| Compound | Symmetry | System | Theory | Result |
|---|---|---|---|---|
| orthorhombic-I ZrO2 | Pbca | (011) surface, ending in Zr over 2 O, from the bulk band edges | r2SCAN | surface ionisation energy 6.53 eV |
| RbNaNiAs2 | Cmcm | - | r2SCAN | shear modulus 18.3 GPa; elastic modulus (E) 45.2 GPa; Poisson ratio 0.24; D_calc 4.36 g/cm3; inverse volume compressibility 28.5 GPa; universal anisotropy index (5G_V/GR + KV/KR − 6) 0.40 |